First-principles data

K2Na2P4O12·2H2O (space group P-1) / DFT-r2SCAN / electron density-of-states effective mass: 0.54 mₑ / CB effective density of states at room temperature: 9.8e+18 per cm³ / spacing of the two lowest CBs: 1.09 eV / effective hole mass: 48 mₑ / density of states effective mass of holes: 13 mₑ / VB effective density of states at room temperature: 1.2e+21 per cm³